Computed values

Calculations on AgGaTeS (space group I212121) with r²SCAN+rVV10 yield a unit cell volume (16 atoms) of 403.8 Å³.
Calculations on TlPm2I2 (space group R-3m) with rev-vdW-DF2 yield a volume of the conventional unit cell (hexagonal axes, 15 atoms) of 527.6 Å³.
Calculations on GdGaUO6 (space group P21) with r2SCAN yield a unit cell volume (18 atoms) of 244.1 Å³.
With r2SCAN, we obtain for BaF2 (space group P63/mmc) a unit cell volume of 100.8 Å³ and a number of formula units Z of 2.
With HSE06, we obtain for Pb5SSe2Te2 (space group R3m) a unit cell volume (hexagonal axes, 30 atoms) of 922.9 Å³ and a volume per atom of 30.76 Å³.
With PBEsol, we obtain for Sn4GeTe5 (space group I4) a unit cell volume of 604.1 Å³ and a number of atoms in the cell of 20.
Calculations on MnCoSn2O6 (space group R3) with PBEsol yield a volume of the conventional unit cell (hexagonal axes, 30 atoms) of 344.2 Å³.
Calculations on Hf2WTi2C5 (space group R3m) with PBE yield a conventional cell volume (hexagonal axes) of 333.1 Å³ and a number of formula units Z of 3.
With rVV10, we obtain for C2H7N3S2 (space group P-1) a unit cell volume of 273.5 Å³ and a number of formula units Z of 2.
Calculations on Mg16MnAl12 (space group Cm) with r2SCAN yield a volume of the unit cell of 1125 Å³ and a number of formula units Z of 2.
Calculations on PdAlO2 (space group R-3m) with r2SCAN yield a cell volume V (hexagonal axes, 12 atoms) of 124.3 Å³ and a volume per atom of 10.36 Å³.
With r2SCAN, we obtain for Hf3Nb2Os4Pd (space group P4/mmm) a unit cell volume (10 atoms) of 168.5 Å³.